Computed values

Cs$_2$KMoF$_6$ in Fm$\bar{3}$m by HSEsol -> unit cell volume 760.4 Å³, number of atoms in the cell 40
CdMg$_4$S$_2$Se$_3$ in I$\bar{4}$m2 by DFT (PBEsol) -> unit-cell volume (20 atoms) 500.6 Å³
SrCaTi2O6 in I-42m by MACE-MPA-0 (machine-learned potential) -> unit-cell volume (20 atoms) 237.6 Å³, volume per atom 11.88 Å³
In$_2$AlP$_2$Sb in Imm2 by DFT (PBEsol) -> volume of the unit cell 317.5 Å³, number of atoms in the cell 12
Y$_2$NiZnSi$_2$ in Pmm2 by PET-OMat-S (machine-learned potential) -> volume of the unit cell (Z = 1) 113.9 Å³
K$_2$Sr$_3$O$_4$ in R$\bar{3}$m by r²SCAN+rVV10 -> unit-cell volume (hexagonal axes) 500.0 Å³, number of formula units Z 3
CsCdPbAs$_2$ in C2/m by r²SCAN+rVV10 -> volume of the conventional unit cell (20 atoms) 614.2 Å³
Ga2TeSe in P3m1 by PET-OMAD-S+D3(BJ) (machine-learned potential) -> cell volume V 202.4 Å³, number of formula units Z 2
hexagonal La$_2$O$_3$ in P$\bar{3}$m1 by PBE+D3 -> conventional cell volume (5 atoms) 81.30 Å³
KBi2NbO6 in R3 by MACE-MPA-0 (machine-learned potential) -> unit cell volume (hexagonal axes, Z = 3) 501.6 Å³
SrBi$_4$O$_6$Br$_2$ in I4/mmm by rVV10 -> unit-cell volume (Z = 2) 515.1 Å³
cubic ZrOS by r2SCAN meta-GGA -> volume of the unit cell (Z = 4) 187.4 Å³
Sc6ZnCd4Si in Amm2 by r²SCAN+D3(BJ) -> volume of the conventional unit cell 482.5 Å³, number of formula units Z 2, volume per atom 20.10 Å³
Ti$_2$HgI$_2$Br$_2$ in C2/m by PET-OMAD-S (machine-learned potential) -> volume of the conventional unit cell (Z = 2) 411.5 Å³
Mo$_2$SiP in P$\bar{6}$m2 by PET-MAD-S 1.6 (machine-learned potential) -> volume of the conventional unit cell (4 atoms) 58.30 Å³
AsCl$_3$ in R$\bar{3}$ by DFT-LDA -> unit-cell volume (hexagonal axes) 590.7 Å³, number of atoms in the cell 24, volume per atom 24.61 Å³